Simulation summary

formula & space group & method & result \\
\hline
MgZnCd$_{4}$O$_{6}$ & Cm, No. 8 & DFT (PBEsol) & unit cell volume (24 atoms) 350.8 Å³ \\
MoPd4 & R-3m & EAM (force field) & unit-cell volume (hexagonal axes, 15 atoms) 229.2 Å³; volume per atom 15.28 Å³ \\
La$_{2}$MgIn$_{9}$ & P$\bar{3}$m1, No. 164 & DFT (r2SCAN) & conventional cell volume 316.4 Å³; number of atoms in the cell 12; volume per atom 26.36 Å³ \\
InAlSnO$_{4}$ & Pc, No. 7 & r2SCAN+rVV10 & cell volume V (28 atoms) 357.3 Å³ \\
chalcopyrite CuGaS2 & I-42d & PET-OMAD-S (machine-learned potential) & volume of the conventional unit cell 292.3 Å³; number of formula units Z 4 \\
RbLiMgSe$_{2}$ & I$\bar{4}$m2, No. 119 & HSEsol & unit-cell volume 255.1 Å³; number of formula units Z 2; volume per atom 25.51 Å³ \\
CrFe2Al & Fm-3m & DFT (PBEsol) & unit-cell volume 175.3 Å³; number of formula units Z 4 \\
Ti3VC2Sb2 & P3m1 & DFT (r2SCAN) & cell volume V (8 atoms) 116.3 Å³ \\